crystal & space group & method & remark & result \\
\hline
ZrHfSe4 & #123 & DFT (PBEsol) & - & unit cell volume 136.7 Å³; number of formula units Z 1; volume per atom 22.79 Å³ \\
ThFe2P2 & #62 & r2SCAN+rVV10 & - & cell volume (Z = 4) 289.8 Å³ \\
CoPdAs & P-62m & r2SCAN meta-GGA & - & unit cell volume 120.4 Å³; number of atoms in the cell 9 \\
Cs2PaSI5 & #107 & r2SCAN+rVV10 & - & unit cell volume (Z = 2) 782.6 Å³; volume per atom 43.48 Å³ \\
LiAlVO4 & #74 & r2SCAN+U & - & conventional cell volume 267.7 Å³; number of formula units Z 4 \\
Ni5Ru & #59 & r2SCAN meta-GGA & - & conventional cell volume (12 atoms) 135.0 Å³ \\
theta-Al2O3 & - & WC & - & volume of the conventional unit cell 189.7 Å³; number of atoms in the cell 20 \\
AlTaO4 & #65 & r2SCAN meta-GGA & - & cell volume (12 atoms) 124.0 Å³ \\
Ni5ZnGe2 & Pmm2 & r2SCAN meta-GGA & - & unit cell volume (Z = 1) 91.44 Å³ \\
TaIr & #62 & r2SCAN+SOC & doubtful: it relaxed to a cell whose proportions differ from the given one's by over 8% & cell volume 133.2 Å³; number of formula units Z 4; volume per atom 16.64 Å³ \\
PbCoTc2O8 & #12 & r2SCAN+U & - & volume of the unit cell (24 atoms) 375.4 Å³ \\
CrSn2 & I4/mmm & PET-OMat-S (machine-learned potential) & - & unit cell volume 114.7 Å³; number of atoms in the cell 6 \\